Computed values

r2SCAN+rVV10 gives Ca1 Se3 Sr2 (space group No. 164) (at T = 600 K) a heat-carrier mean free path (median) of 14 nm, a median phonon group velocity (heat-carrying modes) of 2.1 km s⁻¹ and a median τph (heat carriers) of 6.4 ps. r2SCAN+U predicts that B6 Ba7 Cr1 O18 (space group No. 2) (at T = 600 K) has a heat-carrier mean free path (median) of 8.5 nm, a median phonon group velocity (heat-carrying modes) of 2.0 km s⁻¹ and a median τph (heat carriers) of 3.4 ps. r2SCAN+rVV10 predicts that Ge1 S1 Se1 (space group No. 25) (at T = 600 K) has a heat-carrier mean free path (median) of 17 nm, a median phonon group velocity (heat-carrying modes) of 3.6 km s⁻¹ and a median τph (heat carriers) of 4.8 ps. r2SCAN predicts that BaGeTeO6 (space group P-31c) (at 600 K) has a heat-carrier mean free path (median) of 11 nm, a median phonon group velocity (heat-carrying modes) of 2.7 km s⁻¹ and a median τph (heat carriers) of 5.1 ps. r2SCAN+rVV10 predicts that Ag1 Cl6 Ir1 (space group No. 5) (at T = 300 K) has a heat-carrier mean free path (median) of 14 nm, a median phonon group velocity (heat-carrying modes) of 1.4 km s⁻¹ and a median τph (heat carriers) of 8.8 ps. r2SCAN+rVV10 gives Ge1 Se3 Si1 (space group No. 162) (at T = 600 K) a heat-carrier mean free path (median) of 16 nm, a median phonon group velocity (heat-carrying modes) of 2.2 km s⁻¹ and a median τph (heat carriers) of 7.4 ps. r2SCAN gives O6 Ru1 Y2 (space group No. 14) (at T = 600 K) a heat-carrier mean free path (median) of 13 nm, a median phonon group velocity (heat-carrying modes) of 2.7 km s⁻¹ and a median τph (heat carriers) of 4.3 ps. r2SCAN gives Al12 Mo1 (space group No. 204) (at T = 300 K) a heat-carrier mean free path (median) of 18 nm, a median phonon group velocity (heat-carrying modes) of 3.7 km s⁻¹ and a median τph (heat carriers) of 4.2 ps. r2SCAN gives Ag1 O6 V2 (space group No. 2) (at T = 300 K) a heat-carrier mean free path (median) of 10 nm, a median phonon group velocity (heat-carrying modes) of 2.9 km s⁻¹ and a median τph (heat carriers) of 4.1 ps. r2SCAN+U predicts that Ir1 Ni1 O6 Pt1 (space group No. 163) (at T = 600 K) has a heat-carrier mean free path (median) of 18 nm, a median phonon group velocity (heat-carrying modes) of 2.5 km s⁻¹ and a median τph (heat carriers) of 7.4 ps. r2SCAN+rVV10 gives Sr3LaP3 (space group P213) (at 600 K) a heat-carrier mean free path (median) of 13 nm, a median phonon group velocity (heat-carrying modes) of 2.2 km s⁻¹ and a median τph (heat carriers) of 4.7 ps. r2SCAN+rVV10 gives F2 Ni1 S6 (space group No. 12) (at T = 300 K) a heat-carrier mean free path (median) of 7.0 nm, a median phonon group velocity (heat-carrying modes) of 2.5 km s⁻¹ and a median τph (heat carriers) of 2.2 ps. r2SCAN+rVV10 gives SrCaTe2 (space group P4/mmm) (at 600 K) a heat-carrier mean free path (median) of 13 nm, a median phonon group velocity (heat-carrying modes) of 1.9 km s⁻¹ and a median τph (heat carriers) of 6.2 ps. r2SCAN+U gives Co1 Ge1 O6 Y2 (space group No. 14) (at T = 300 K) a heat-carrier mean free path (median) of 42 nm, a median phonon group velocity (heat-carrying modes) of 3.5 km s⁻¹ and a median τph (heat carriers) of 10 ps. r2SCAN gives O1 S3 Zn4 (space group No. 215) (at T = 300 K) a heat-carrier mean free path (median) of 240 nm, a median phonon group velocity (heat-carrying modes) of 2.9 km s⁻¹ and a median τph (heat carriers) of 87 ps. r2SCAN+rVV10 gives Sr4BiNTe (space group I4mm) (at 300 K) a heat-carrier mean free path (median) of 20 nm, a median phonon group velocity (heat-carrying modes) of 1.9 km s⁻¹ and a median τph (heat carriers) of 10 ps. r2SCAN+rVV10 predicts that In1 S1 (space group No. 194) (at T = 600 K) has a heat-carrier mean free path (median) of 28 nm, a median phonon group velocity (heat-carrying modes) of 1.9 km s⁻¹ and a median τph (heat carriers) of 15 ps. r2SCAN+rVV10 predicts that Cd1 Se1 (space group No. 176) (at T = 300 K) has a heat-carrier mean free path (median) of 18 nm, a median phonon group velocity (heat-carrying modes) of 1.2 km s⁻¹ and a median τph (heat carriers) of 13 ps. r2SCAN+rVV10 gives Ca3Bi2Te6 (space group R-3m) (at 300 K) a heat-carrier mean free path (median) of 27 nm, a median phonon group velocity (heat-carrying modes) of 1.4 km s⁻¹ and a median τph (heat carriers) of 18 ps. r2SCAN gives Ca4 Ge1 Si1 (space group No. 166) (at T = 300 K) a heat-carrier mean free path (median) of 21 nm, a median phonon group velocity (heat-carrying modes) of 3.1 km s⁻¹ and a median τph (heat carriers) of 7.0 ps. r2SCAN gives alpha-KGdW2O8 (at T = 600 K) a heat-carrier mean free path (median) of 4.7 nm, a median phonon group velocity (heat-carrying modes) of 2.2 km s⁻¹ and a median τph (heat carriers) of 2.3 ps. r2SCAN predicts that Ba1 F8 Sr3 (space group No. 221) (at T = 300 K) has a heat-carrier mean free path (median) of 35 nm, a median phonon group velocity (heat-carrying modes) of 2.6 km s⁻¹ and a median τph (heat carriers) of 11 ps. r2SCAN+rVV10 predicts that CrSb2S6 (space group C2/m) (at 300 K) has a heat-carrier mean free path (median) of 54 nm, a median phonon group velocity (heat-carrying modes) of 2.7 km s⁻¹ and a median τph (heat carriers) of 17 ps. r2SCAN gives Tm2CdS4 (space group Fd-3m) (at 300 K) a heat-carrier mean free path (median) of 170 nm, a median phonon group velocity (heat-carrying modes) of 2.1 km s⁻¹ and a median τph (heat carriers) of 74 ps.